DFT results

Within HSE, fluorine replacing oxygen (FO) in tetragonal lead titanate (P4mm, #99) (on the 1b lattice site at 0.5, 0.5, 0.84) (remark: further charges may be stable) is found to have a zero-phonon line for hole capture in charge state 0 of 2.35 eV, a relaxation energy for hole capture in charge state 0 of 1.01 eV, an average phonon energy for hole capture in charge state 0 of 82 meV, a lower bound on the Huang–Rhys factor S for hole capture in charge state 0 of 12.4, a classical hole capture barrier (q = 0) of 0.44 eV and an emission peak energy for radiative hole capture in charge state 0 of 1.34 eV.